Calculated properties

Calculations on Al3La2Th (P63/mmc) with r2SCAN yield a ρ of 6.06 g/cm3, a decomposition energy ΔEd (compound minus competing phases) of 105 meV atom⁻¹, an E_coh of 4.43 eV per atom and a D(EF) of 0.63 per eV per atom. With r2SCAN, we obtain for Ca2Pt2Sb (C2/c) a net magnetic moment μ of 0.0 μ_B/atom. Calculations on FeNi9Pt2 (P4/mmm) with PBE yield a N(E) within ~0.4 eV of EF of 1.276 states/eV per atom, a spin polarization near the Fermi level of -54.77 % and a highest spin moment of any atom of 2.906 Bohr magnetons. Calculations on CsN2P (Cmce) with r2SCAN yield a net magnetic moment μ of 0.0 μ_B/atom. With PET-OMat-S (machine-learned potential), we obtain for CNNbRu (R3m) an atomic volume of 11 Å^3/atom. With r2SCAN, we obtain for B2NAs (P-4m2) (-1% biaxial strain in the (001) plane) an E(ε) − E(0) of 2.902 meV atom⁻¹ and a half-trace of the in-plane stress tensor (compression negative) of -4.712 GPa. Calculations on MoN2Zn (P63mc) with HSE06 yield a calculated min. direct gap of 2.04 eV. Calculations on cesium tin fluoride (R3m) with HSE06 yield a calculated band-gap energy of 4.3 eV. Calculations on Li3NiMoO5 (P-1) with r2SCAN (remark: the magnetic order is undecided) yield a net magnetic moment μ of 0.2 μ_B/atom. With PBE+D3, we obtain for Hg3S5SeZn3 (P3m1) a reciprocal of the direction-averaged inverse hole effective mass of 0.181 m0. With PET-OMAD-S (machine-learned potential), we obtain for CaPb3 (Pm-3m) a B0 of 41 GPa. With r2SCAN, we obtain for Ge5Mn6Pd6 (P-62m) an E_f of -0.4 eV per atom.